Calculated properties

DFT-LDA predicts that Al₂GaInO₆ (R3) (uniaxial strain ∥ [11-20]: +3%, transverse dimensions constant) (remark: doubtful) has a harmonic average of the effective mass of holes over crystal directions of 1.653 m_e.

DFT (PBEsol) predicts that RhNiNa₂Ge₂ (P-4m2) has a cell volume per atom of 18 A^3/atom.

r2SCAN+rVV10 gives RbK2Br3 (I4/m) an E_f of -1.9 eV per atom.

DFT (r2SCAN) gives Ta₂BaK₂O₇ (I4mm) a ρ of 6.63 g/cm^3 and a cohesive energy (E_coh) of 6.26 eV per atom.

r2SCAN+rVV10 gives TlPd₅CsTe₂ (P4/mmm) a ρ of 9.01 g/cm^3, an energy above the lowest-energy combination of other phases of -28 meV per atom, a cohesive energy (E_coh) of 3.90 eV per atom and a density of states at the Fermi energy of 0.35 per eV per atom.

DFT (r2SCAN) predicts that Nb₄B₈H (Cm) (without spin polarization) has a ρ of 6.71 g/cm^3, a cohesive energy (E_coh) of 6.49 eV per atom and a density of states at the Fermi energy of 0.332 per eV per atom.

PET-OMAD-S (machine-learned potential) predicts that SnSiO₄ (I4₁/a) has a cell volume per atom of 10 A^3/atom.

DFT (PBE) gives Ta3N4 (P21/m) a cell volume per atom of 10 A^3/atom.